DFT results

Formula	Symmetry	System	Functional	Remark	Result
orthorhombic silver metagermanate (Ag₂GeO₃)	P2₁2₁2₁, No. 19	gap: HSE06, wavelength: 589, thickness: 500	r2SCAN meta-GGA	-	calculated Kane energy of the transition across the least direct gap 0.05 eV
BaIn4	P-1	-	r2SCAN meta-GGA	-	mean Bader charge (Ba) 1.21 e; mean Bader charge (In) -0.30 e
tetragonal Ti₂Mn₂Ir₂AlSi	P4̄m2, No. 115	-	r2SCAN meta-GGA	-	nearest neighbours (Mn–Si) 2.56 Å; nearest neighbours (Ti–Ir) 2.56 Å; nearest neighbours (Ti–Mn) 2.56 Å; nearest neighbours (Ir–Al) 2.59 Å
orthorhombic Ti₃GeO₈	C222, No. 21	Nb on the Ti site (Nb_Ti), Wyckoff position 4k (0.25, 0.25, 0.75)	DD-RSH-CAM	further charges may be stable	transition level above valence band (+1/0) 4.47 eV
orthorhombic MoMnB₃	Cmcm, No. 63	-	r2SCAN meta-GGA	-	formation energy -0.4 eV/atom
AuSnSb2	Cmmm	(100) surface, 11.8 Å film	r2SCAN meta-GGA	-	surface energy 0.3 J/m2
monoclinic FrRb(O₂)₂	C2/m, No. 12	-	r2SCAN meta-GGA	-	hole mass (along a) 2.9 m_e; hole mass (along b) 6.8 m_e; hole mass (normal to the ab plane) 27 m_e
YAP (yttrium orthoaluminate)	-	Zr on the Y site (Zr_Y), Δμ at the growth limit of lowest defect ΔHf	r2SCAN with HSE06 band edges	-	formation energy with Fermi level at valence band top (charge +1) -3.46 eV; formation energy with Fermi level at valence band top (charge 0) 2.07 eV; formation energy with Fermi level at valence band top (charge -1) 8.46 eV; formation energy with Fermi level at valence band top (charge -2) 15.59 eV; formation energy with Fermi level at valence band top (charge -3) 23.14 eV
trigonal lithium strontium germanate (Li₂SrGeO₄)	P3₁21, No. 152	-	r2SCAN with spin–orbit coupling	-	r2SCAN gap with the coupling 4.71 eV
orthorhombic NbZrCN	Pmm2, No. 25	-	HSE06 hybrid DFT	-	lowest optical phonon at the zone centre (negative if imaginary) 159.6 cm⁻¹
Rh₂Si/InGaP₂ (001) contact	-	-	r2SCAN with HSE06 band edges	this method failed a lab check: a barrier's change between two contacts on one III–V crystal; this method failed a lab check: a barrier's change between two nitrides or other such compounds on Si or Ge	electron barrier 1.03 eV; hole barrier 0.70 eV
tetragonal CdIn₂CrCl₆	I4/m, No. 87	-	r2SCAN+U+rVV10	-	effective density of valence states at 300 K 2.6e+19 per cm³; distance to the next valence band of its spin 1.01 eV; distance to the valence top of the other spin 1.06 eV
monoclinic K₂ZrGe₂O₇	C2/c, No. 15	Zr on the Ge site (Zr_Ge)	HSE06 hybrid DFT	-	transition level above valence band (+1/0) 0.92 eV; transition level below conduction band (+1/0) 5.02 eV; transition level above valence band (0/-2) 4.96 eV; transition level below conduction band (0/-2) 0.98 eV
SrFeRhAs2	C2	-	vdW-DF-cx	-	density of states within about 0.4 eV of the Fermi level 0.534 states/eV per atom
monoclinic C₇H₁₂N₂O₆	P2₁, No. 4	-	HSE06 hybrid DFT	-	calculated band gap 3.9 eV
tetragonal SrCo₂AsP	I4mm, No. 107	-	r2SCAN with spin–orbit coupling	-	orbital moments (spins along a, Co) 0.013 μB
cubic Ho₄CoCd	F4̄3m, No. 216	-	r2SCAN meta-GGA	-	electrons outside the atoms per formula unit 0.05
Ni2SnGe	Pbcm	-	r2SCAN meta-GGA	-	permittivity at 633 nm (ε1) -1.3; permittivity at 633 nm (ε2) 17
orthorhombic Zn₄Ta₂O₉	Pbcn, No. 60	-	r2SCAN meta-GGA	-	field gradient Vzz (Ta) 8.10 ×10²¹ V/m²; field gradient's asymmetry (Ta) 0.65; quadrupole coupling size (Ta) 621 MHz; highest NQR line (Ta) 127 MHz
hexagonal ScCrC₂	P6₃/mmc, No. 194	(0001) face, top layer C, then Cr	r2SCAN meta-GGA	-	work function 5.6 eV
orthorhombic NbIrGe	Pnma, No. 62	-	r2SCAN meta-GGA	-	interband ε2 (3 eV) 19; interband ε2 (5 eV) 12
tetragonal FeCo₂Ni	I4/mmm, No. 139	-	PBEsol+DMFT	-	largest lasting moment of a d shell in the paramagnet 1.820 μB; largest instantaneous moment of a d shell 2.376 μB
RbErO₂ (101̄4)/SnS (100) interface	-	-	r2SCAN+rVV10	-	work of separation 0.57 J/m²; shortest distance across 2.17 Å; interface dipole -1.95 eV
monoclinic La₂NiCu	P2₁/m, No. 11	-	r2SCAN meta-GGA	-	elastic constant (C46) 0.3 GPa
trigonal Tl₂ReF₆	P3̄m1, No. 164	-	r2SCAN meta-GGA	-	nearest neighbours (Re–F) 1.96 Å; nearest neighbours (Tl–F) 2.90 Å
SrMo2O5(SeO3)2	P-1	-	r2SCAN+rVV10	-	elastic constant (C44) 38.6 GPa; elastic constant (C55) 23.2 GPa; elastic constant (C66) 25.6 GPa; elastic constant (C14) 4.8 GPa; elastic constant (C15) 10.1 GPa; elastic constant (C16) 10.7 GPa
cubic LaCeBe₂₆	F432, No. 209	-	r2SCAN meta-GGA	-	states at the Fermi level per eV per atom of its element (La 5d) 0.60; states at the Fermi level per eV per atom of its element (La 4f) 0.043; states at the Fermi level per eV per atom of its element (Ce 5d) 0.64; states at the Fermi level per eV per atom of its element (Ce 4f) 2.43
tetragonal dinickel boride (Ni₂B)	I4/mcm, No. 140	-	r2SCAN meta-GGA	-	rms displacement at 298 K (Ni, c) 0.063 Å; rms displacement at 298 K (Ni, perpendicular to c) 0.063 Å; rms displacement at 298 K (B, c) 0.085 Å; rms displacement at 298 K (B, perpendicular to c) 0.070 Å
tetragonal MoNiAu₂	P4mm, No. 99	-	DFT (PBEsol)	-	lowest optical phonon at the zone centre (negative if imaginary) 64.80 cm⁻¹
2H-tungsten diselenide	P6₃/mmc, No. 194	-	r2SCAN+rVV10	-	mean electron effective mass 0.52 m_e
orthorhombic HfIr	Pmma, No. 51	-	PET-OMAD-S (machine-learned potential)	-	volume 17 Å³/atom
Cs3Tl2NpF9	P-3m1	-	r2SCAN+U	-	calculated band gap 2.4 eV